Calculated properties

compound & symmetry & functional & remark & result \\
\hline
chromium arsenide & F-43m & r2SCAN meta-GGA & - & total magnetic moment 3.0 μB per formula unit \\
Mn$_{2}$PtPd & P4/mmm & DFT (PBEsol) & not the ground state & magnetic moment 8.64 μB/formula unit \\